First-principles data

Calculations on Fm-3m Ag(110) on P63/mmc MnTe(0001) with r2SCAN+rVV10 (remark: this method failed a lab check: work of separation) yield an ideal work of separation of 1.00 J m⁻².